Simulation summary

With r²SCAN+rVV10, we obtain for Ni5SnTe2 [I4/mmm] an unscreened Drude plasma frequency ħω_p of 3.14 eV, an unscreened plasma energy (minimum over polarisation directions) of 0.99 eV, an energy of the lowest plasmon mode of 17.19 eV, a negative of the ratio of the real to the imaginary part of the permittivity at 633 nm of 0.49, a solar absorptance at zero transmittance of 40 % and a visible light transmission (VLT) through a 10 nm film of 30 %.
With DFT-r2SCAN, we obtain for In2NiSc6 [P-62m, #189] a net magnetization of 0.35 μB/atom.
Calculations on HgLi2SiSSe3 [Cm, #8] with evGW@r²SCAN yield a calculated minimum direct band gap of 3.115 eV.
With DFT-r2SCAN, we obtain for a (0 0 1) slab of BeZn3S4 [I-42m, #121] (top layer a half layer of Zn, then 2 S) an isotropic surface stress f (tensile positive) of -0.4 N/m.